Calculated properties

According to HSE06, the TaRh₂(0 0 1) surface in Cmcm (5.8 Å film) has a DOS within ~0.2 eV of E_F of 0.556 states/eV per atom. At the r²SCAN level, Mn₂TiSi in I4/mmm shows a cell volume per atom of 12.0 A^3/atom. According to r²SCAN+rVV10, amorphous Si₀.₅Ta₀.₅O₂.₂₅ (remark: a learned potential made the glass; this method failed its lab check; its conductivities tend to be low) has an AF thermal conductivity at 100 K of 0.335 W/(m·K), an AF thermal conductivity at 150 K of 0.442 W/(m·K), an AF thermal conductivity at 200 K of 0.516 W/(m·K), an AF thermal conductivity at 250 K of 0.570 W/(m·K), an AF thermal conductivity at 400 K of 0.672 W/(m·K) and an AF thermal conductivity at 500 K of 0.710 W/(m·K). According to r²SCAN+rVV10, ScSbO₄ in I4₁/a has a B_0 of 201 GPa. According to HSE06, the C(1s) photoemission peak of zinc dicyanamide in Pnma has a VBM-referenced binding energy (BE) of 284.70 eV. According to r²SCAN, Au₄Sb in Imma has a N(E_F) of 0.30 per eV per atom. According to GAM, InGaAl₄Sb₄As₂ in Cm has a cell volume per atom of 29.8 A^3/atom. At the r²SCAN+rVV10 level, Pa3̄ SrN₂O₆ (100) with a Fm3̄m Au (100) overlayer, fit 2 shows a minimum distance across the interface d_min of 2.48 angstrom and an interface dipole potential step ΔV of 0.0798 eV.